Calculated properties

monoclinic SnTeO5 [C2/c] | DFT (PBEsol) | unit cell volume: 436.9 Å³ | number of atoms in the cell: 28 | volume per atom: 15.60 Å³
tetragonal LiBO2 | rev-vdW-DF2 | unit cell volume: 115.5 Å³ | number of formula units Z: 4
orthorhombic Sn2Pb2SSe2Te [Pmmm] | DFT (PBE) | unit cell volume: 235.1 Å³ | number of formula units Z: 1
orthorhombic Sc5NbRu6 [Immm] | r2SCAN meta-GGA | unit cell volume (Z = 2): 387.8 Å³
orthorhombic CrTaO4 [Cmmm] | PET-OMat-S (machine-learned potential) | unit cell volume (Z = 2): 135.4 Å³
monoclinic Ag2AlGaTe4 [P2_1] | r2SCAN meta-GGA | unit cell volume: 481.0 Å³ | number of atoms in the cell: 16
Si3Al5 [Cmmm] | SCAN | unit cell volume: 246.5 Å³ | number of atoms in the cell: 16 | volume per atom: 15.40 Å³
Ba2MoN2 [C2/m] | r2SCAN meta-GGA | unit cell volume: 478.6 Å³ | number of atoms in the cell: 20 | volume per atom: 23.93 Å³
tetragonal LaZn5P [P4/mmm] | BEEF-vdW | unit cell volume (7 atoms): 148.5 Å³ | volume per atom: 21.21 Å³
ZrTiAg2Cu2In2 [P-4m2] | AM05 | unit cell volume: 134.5 Å³ | number of atoms in the cell: 8
skippenite (Bi2Se2Te) | MACE-MPA-0+D3(BJ) (machine-learned potential) | unit cell volume (hexagonal axes): 452.7 Å³ | number of atoms in the cell: 15
tetragonal GaAl2N3 [I-4m2] | DFT (PBEsol) | unit cell volume: 129.2 Å³ | number of atoms in the cell: 12 | volume per atom: 10.77 Å³
GaCr3Se5 [C2/m] | r2SCAN meta-GGA | unit cell volume: 799.9 Å³ | number of atoms in the cell: 36
rhombohedral CdCl2 [R-3m] | r2SCAN+rVV10 | unit cell volume (hexagonal axes, Z = 3): 222.0 Å³ | volume per atom: 24.67 Å³
triclinic CrNbF6 [P-1] | r2SCAN+rVV10 | unit cell volume (Z = 1): 105.8 Å³
C15 LaIr2 | r2SCAN meta-GGA | unit cell volume: 456.9 Å³ | number of formula units Z: 8